r²SCAN+rVV10 gives GeMg2N2Na in P2_1/m a formation energy of -0.4 eV per atom.
GGA-PBEsol predicts that PbSe3Ti in P4mm has a volume of 26 Å³ per atom.
r²SCAN gives MnRb4Se3 in P6_3/mmc a density of 2.95 g/cm³, an energy above competing phases of 141 meV/atom and a cohesive energy of 2.87 eV/atom.
GGA-PBE predicts that TmAu3 in I4/mmm has a density of 16.00 g/cm³, an energy above competing phases of 41 meV/atom and a states at Fermi level of 0.41 per eV per atom.